First-principles data

[r2SCAN] YPdGa (Pnma): cell volume (12 atoms) = 235.2 Å³, volume per atom = 19.60 Å³
[vdW-DF-cx] TlNO3 (R3m) (remark: doubtful: it relaxed to a cell whose proportions differ from the given one's by over 8%): cell volume (hexagonal axes) = 246.6 Å³, number of formula units Z = 3
[LDA] ZrRhSb (F-43m): cell volume (12 atoms) = 242.3 Å³
[PBE] TlFe(SeO3)2 (R3): cell volume (hexagonal axes) = 537.0 Å³, number of formula units Z = 3